1. K2(HCO3)F·H2O (P21/m): r²SCAN elastic shear modulus 7.8 GPa, elastic modulus 21.5 GPa, Poisson ratio (ν) 0.37, mass per unit volume 2.10 g/cm³, inverse volume compressibility 27.5 GPa, universal elastic anisotropy (A_U) 6.3
2. Ni₂Fe₃V(PO₄)₆ (R3): r²SCAN+U B_0 144 GPa
3. cubic SiC₂N₄(100)/tetragonal Ba₃In₂O₆(001) interface: r²SCAN+rVV10 minimum distance across the interface d_min 1.61 Å
4. MgS2 (Pa-3): PBEsol atomic volume 18.6 Å³ per atom
5. Be₂SnSiAs₄ (I4̄), O at the As position, in the growth that favours it most: r²SCAN with HSE06 band edges energy of formation for net charge +1 with the electron chemical potential at the VBM 3.09 eV, energy of formation for net charge 0 with the electron chemical potential at the VBM 3.37 eV, energy of formation for net charge -1 with the electron chemical potential at the VBM 4.00 eV
6. orthorhombic lead(II) oxide, N at the O position: HSE06 (2+/3+) CTL above the VBM 1.12 eV, (2+/3+) CTL below the CBM 1.84 eV
7. SiSSe (Cmmm), at 2 GPa: r²SCANh calculated min. direct gap 2.956 eV
8. ZnGaON (P3m1), temperature: 300, grain: 20: Boltzmann equation in r²SCAN average κ_L at 300 K (BTE, r2SCAN) 70.28 W/(m K), minimum over directions of the lattice thermal conductivity κ_l at 300 K from r2SCAN Boltzmann transport 61.27 W/(m K), r2SCAN Boltzmann-transport lattice thermal conductivity anisotropy (highest/lowest direction) at 300 K 1.22, average phonon linewidth-to-frequency ratio at 300 K from the Boltzmann transport equation with r2SCAN 0.70 %, off-diagonal fraction κ_OD/κ_L at 300 K (BTE, r2SCAN) 0.00 %, κ_L (r2SCAN, T = 300 K, grain size 20 nm) 10.9 W/(m K)
9. Pt5Zn2Sn (Pbam): r²SCAN DOS at E_F 0.18 per eV per atom
10. monoclinic hafnium oxide (P2₁/c), C–La defect pair (C_O–La_Hf): r²SCAN lowest total energy found for defects 4.6 Å apart minus that of the nearest pair in the -3 charge state -0.46 eV, lowest total energy found for defects 4.92 Å apart minus that of the nearest pair in the -3 charge state -0.64 eV
11. Sc₂(SeO₃)₂(SeO₄) (P2₁/c): r²SCAN square root of the a-axis mean-square displacement of O at 298 K 0.110 Å, rms displacement of O along the b axis at 298 K 0.122 Å, u_rms,∥c(O, 298 K) 0.138 Å
12. Sr₂HgO₂Cl₂ (C2/m), +1% biaxial strain in the (001) plane: HSE06 calculated bandgap 4.93 eV